DFT results

Compound & Space group & System & Theory & Remark & Result & observed \\
\hline
HfAg$_{2}$ & #191 & - & PET-OMat-S (machine-learned potential) & - & lowest optical phonon at the zone centre (negative if imaginary) 46.60 cm⁻¹ & - \\
CrP & #194 & - & r2SCAN & - & unscreened plasma energy of free electrons 2.82 eV; lowest plasmon 20.55 eV; sunlight absorbed by an opaque piece 54 %; daylight through a 10 nm film 32 %; mean interband ε2 from 800 to 2500 nm 20 & - \\
Y8NTe4S3 & R-3m & - & r2SCAN & - & absorption of a small sphere in water (400 to 700 nm) 23 μm²/μm³; absorption of a small sphere in water (700 to 1350 nm) 8.4 μm²/μm³ & - \\
YAG (Y$_{3}$Al$_{5}$O$_{12}$) & - & - & BLYP & the highest of several & LO phonon at Γ 806 cm⁻¹ & - \\
D03 Mn$_{3}$Ga & - & under 4 GPa & BEEF-vdW & - & magnetic moment 1.50 μB/atom & Mn3Ga (cubic D0_3, Fm-3m): saturation moment per atom = 0.133 μB (film, 300 K, on V-buffered MgO, possible atomic disorder) \\
IrSbS & #29 & calculated at 300 K & r2SCAN & - & lattice thermal conductivity 21 W/(m K); isotopically pure lattice thermal conductivity 21 W/(m K); lattice thermal conductivity in 100 nm grains 9.5 W/(m K); lattice thermal diffusivity 11 mm²/s; isochoric heat capacity 2.01 MJ/(m³ K); heat capacity weighted anharmonic linewidth percent of frequency 0.24 & - \\
AuCl2 & P-1 & - & r²SCAN+rVV10 & - & formation energy -0.42 eV/atom & - \\
CaScTiIr$_{2}$ & #119 & - & r2SCAN & - & states at the Fermi level 0.53 per eV per atom & - \\
TlY2PuO8 & Cmmm & - & r2SCAN & - & electron density of states mass 17 m_e; effective density of conduction states at 300 K 1.8e+21 per cm³; distance to the next conduction band of its spin 0.02 eV; hole mass 1.5 m_e; hole density of states mass 1.5 m_e; effective density of valence states at 300 K 4.6e+19 per cm³ & - \\
HoFeO$_{3}$ perovskite & - & - & r²SCAN+U & - & field gradient Vzz (Fe) 1.47 ×10²¹ V/m²; field gradient's asymmetry (Fe) 0.83 & - \\
In$_{3}$Ga$_{4}$SbAs$_{6}$ & #8 & - & PBEsol & - & volume 25.7 Å³/atom & - \\
RaCeS$_{3}$ & #62 & - & r²SCAN+rVV10 & - & computed least direct gap with spin-orbit coupling 1.19 eV & - \\
Sr$_{2}$YTaO$_{6}$ & #14 & - & LDA & - & static dielectric constant 25.8 & Sr(Y0.5Ta0.5)O3 (alloy, perovskite): static permittivity = 28 (ceramic, microwave frequency) \\
ST12 Ge & - & calculated at 600 K & r2SCAN & - & cubic forces at classical thermal displacements percent of harmonic 24; four phonon percent of heat carrying phonons scattering 11; tunnelling percent of conductivity 2 & - \\
Li$_{2}$CeSnS$_{4}$ & #10 & - & r2SCAN & - & sizes of spin moments (with spin-orbit coupling, Ce) 0.74 μB; net spin moment (with spin-orbit coupling) 0.69 μB per formula unit & - \\
ZnS0.625Te0.375/MgS on GaAs(001) & - & - & HSE06 + SOC & - & electron barrier from the first layer into the second 0.416 eV; hole barrier from the first layer into the second 2.089 eV; computed first layer's gap 2.030 eV; computed second layer's gap 4.534 eV & - \\